Computed values

[r²SCAN+rVV10] La2YInO [P4/mmm]: Fermi-level density of states = 0.64 per eV per atom
[r²SCAN+rVV10] AuV₂Te₆ [C2/m, monoclinic]: Fermi-level density of states = 0.39 per eV per atom
[r2SCAN meta-GGA] filled skutterudite YbFe₄Sb₁₂: Fermi-level density of states = 0.33 per eV per atom
[r2SCAN meta-GGA] La₂MgIr₄P₃ [P-4m2, tetragonal]: Fermi-level density of states = 0.33 per eV per atom
[r2SCAN meta-GGA] Ru₂AlGe [Pmma, orthorhombic]: Fermi-level density of states = 0.49 per eV per atom
[r2SCAN meta-GGA] ScNi2Ge [Cmcm]: Fermi-level density of states = 0.43 per eV per atom
[r2SCAN meta-GGA] La₂Ir₂Al [Immm, orthorhombic]: Fermi-level density of states = 0.61 per eV per atom
[r2SCAN meta-GGA] Mg3Rh2Zn4 [C2/m]: Fermi-level density of states = 0.33 per eV per atom